According to r²SCAN+rVV10, SrZrO3(010) [Pnma] grown on BaZrN2(001) [P4/nmm] has a work of separation W_sep of 2.83 J m-2, a smallest cross-interface atomic separation of 2.21 angstrom and an interface dipole of 2.09 eV.
At the HSE06+D3 level, C7F5N (space group Pc) shows a theoretical min. direct gap of 4.899 eV.